Calculated properties

According to r2SCAN, W5Si3 on Si(111), with segregated H has an interfacial energy of 1.33 J m⁻².
According to r2SCAN, Rh on BAs(110) has an interfacial energy of -0.09 J m⁻².
At the r2SCAN level, Zr3Si2 on c-BN(110) shows an interfacial energy of 3.63 J m⁻².
At the r2SCAN level, Hf2Au deposited on c-BN (110) shows an interfacial energy of 2.49 J m⁻².
At the r2SCAN level, VAu2 deposited on O-terminated diamond (001) shows an interfacial energy of -2.52 J m⁻².
At the r2SCAN level, PtPb4 deposited on AlAs (001) shows an interfacial energy of 0.77 J m⁻².
According to r2SCAN, AuCu3 deposited on β-Ga2O3 (001) has an interfacial energy of 1.89 J m⁻².
At the r2SCAN level, CuS deposited on CdS (0001) shows an interfacial energy of 0.73 J m⁻².
According to r2SCAN, Y3Si5 deposited on Si (111), with segregated H has an interfacial energy of 0.05 J m⁻².
At the r2SCAN level, CaSi deposited on Si (110), with segregated N shows an interfacial energy of -0.02 J m⁻².
According to r2SCAN, Gd deposited on InAlP2 (110) has an interfacial energy of -3.04 J m⁻².
According to r2SCAN, NiZn deposited on Ga2AsSb (110) has an interfacial energy of 0.84 J m⁻².